Computed values

| Formula | Space group | Method | Volume of the conventional unit cell [Å³] | Number of formula units Z |
|---|---|---|---|---|
| InBi (indium bismuthide) | P63/mmc | DFT-PBEsol | 119.8 | 2 |